Calculated properties

At the r2SCAN level, TiCuZn11 (space group C2/m) shows a net spin moment of 0.00 Bohr magnetons per atom. According to r2SCAN+rVV10 with HSE06 band edges, hexagonal AlN(112̄0)/orthorhombic BaSiN₂(010) has a valence band offset E_v(film) − E_v(substrate) of -2.60 eV and a conduction band offset E_c(film) − E_c(substrate) of -1.09 eV. According to AM05, Ti₄CuAg (space group P4/mmm, no. 123) (remark: doubtful: it includes the strain energy of another functional's geometry) has a formation energy per atom of -0.09 eV atom⁻¹. At the vdW-DF3-opt1 level, Ba₂SrPbTe₄ (space group P2/m, no. 10) shows a cell volume per atom of 38.6 Å3/atom. According to r2SCAN+rVV10, C16H12AgClN2O4S (space group P-1) has an E_hull of 496 meV per atom, an E_coh per atom of 4.85 eV atom⁻¹ and a density ρ of 1.96 g/cm³. According to r2SCAN, the (201) melilite-type La₂Be₂GeO₇ surface has a γ_surf of 1.12 J m⁻². At the r2SCAN shifted to the HSE06 gap level, Li₃Cr₂TiSe₆ (space group C2/m, no. 12) shows a calculated onset–gap separation (E_onset − E_gap) of 0.10 eV, a photon energy hν at the 10 per micron onset of direct absorption of 1.67 eV, an α at 589 nm (direct transitions only) of 11 per μm and a maximum theoretical PV efficiency for a 0.5-micrometer-thick absorber (direct absorption only) of 28.5 %. According to r2SCAN + SOC, Fe₂Pt₂Cu₃ (space group C2/m, no. 12) has a m_orb(Pt) for M ∥ b of 0.082 Bohr magnetons. According to r2SCAN+rVV10, HgZrI₂ (space group R3m, no. 160) has a formation energy per atom of -0.69 eV atom⁻¹. According to r2SCAN+rVV10, Ba₃As₂P (space group P6̄2m, no. 189) (T/K = 300) has a κ_ph ∥ a of 2.6 W m⁻¹ K⁻¹, a lattice thermal conductivity κ_l in the b direction of 2.6 W m⁻¹ K⁻¹ and a lattice thermal conductivity along the c axis of 2.6 W m⁻¹ K⁻¹. At the r2SCAN level, MgNiRh₂B (space group P4/mmm, no. 123) (remark: metallic, and in good metals electrons carry most of the heat) shows a ratio of bulk modulus to shear modulus of 1.91, a longitudinal acoustic velocity of 6.32 km s⁻¹, a transverse sound velocity of 3.51 km s⁻¹, an average speed of sound of 3.91 km s⁻¹, a T_Debye of 498 K and a minimum lattice thermal conductivity κ_min of 1.4 W m⁻¹ K⁻¹. According to r2SCAN, V_Zr⁰ in ZrRh₂Cu (space group P4/mmm, no. 123) (32 atoms per supercell) has a density of states N(E) averaged over approximately E_F ± 0.4 eV of 0.931 states/eV per atom.